Computed values

| compound | symmetry | functional | result |
|---|---|---|---|
| MgGa$_{2}$Te$_{4}$ (magnesium gallium telluride) | R$\bar{3}$m | r2SCAN+rVV10 | cell volume (hexagonal axes) 644.7 Å³; number of atoms in the cell 21 |
| B33 ZrNi | Cmcm | DFT-PBE | unit cell volume 134.0 Å³; number of atoms in the cell 8 |
| Ca2LaInSe2S2 | P2/m | WC | volume of the unit cell 209.8 Å³; number of formula units Z 1; volume per atom 26.22 Å³ |
| Rh-Ru-Al compound RhRu$_{2}$Al$_{3}$ | P4/mmm | DFT (LDA) | volume of the unit cell 77.66 Å³; number of formula units Z 1 |